DFT results

With r2SCAN+rVV10, we obtain for Na2LiAuTe2 (Pmc2_1) a largest Brillouin figure n⁷p²/ρv of 3253.7 10⁻⁹ m² s/kg, a change of the mean refractive index with pressure of 49.90 10⁻³ per GPa, a largest stress-optic coefficient of 80 per TPa and a largest acousto-optic figure of merit for longitudinal sound of 483.3 10⁻¹⁵ s³/kg.